DFT results

W2S3Se [Cm]
functional: r2SCAN+D3(BJ)
directionally averaged hole effective mass (harmonic mean): 0.693 m0

cubic Mg4N12OP6 [I-43m, #217]
functional: r2SCAN
remark: signs depend on the cell's orientation
linear electrooptic coefficient r41 (electronic only): -0.80 pm/V

monoclinic AgCaLaTe3 [P2_1/m, #11]
functional: r2SCAN+rVV10
density-of-states mass of conduction electrons: 0.54 m0
effective density of states at the conduction band edge at room temperature: 9.9e+18 cm⁻³
energy separation to the next conduction band: 0.27 eV
hole effective mass: 0.62 m0
DOS effective mass m*_DOS (holes): 1.4 m0
effective density of states for holes at room temperature: 4.1e+19 cm⁻³

trigonal Na2PbS2 [P-3m1, #164]
functional: PET-MAD-S 1.6 (machine-learned potential)
lowest optical phonon frequency at Γ (imaginary shown as negative): 46.95 cm-1

GeS2 [P42/nmc]
functional: GW (G0W0@HSE06)
calculated band gap E_g: 3.09 eV
expt.: GeS2 (phase not stated): band gap = 3.4 eV

double perovskite Ba2DyNbO6, (110) facet, 2 O termination above Ba2DyNbO2, from the bulk band edges
functional: r2SCAN
remark: 4f levels left out
surface ionization energy: 5.92 eV

tetragonal Fe2WZn [P4/mmm, #123]
functional: PET-OMat-S (machine-learned potential)
remark: doubtful: it relaxed to a cell whose proportions differ from the given one's by over 8%
incompressibility: 141 GPa

Rb2Pt3S4 [Fmmm], Pt vacancy, site 8e at 0.25 0.25 0, in the growth that favours it most
functional: r2SCAN+rVV10 with HSE06 band edges
remark: further charges may be stable
defect formation energy at the valence band maximum (q = +2): 1.69 eV
defect formation energy at the valence band maximum (q = -1): 2.35 eV
defect formation energy at the valence band maximum (q = -2): 3.60 eV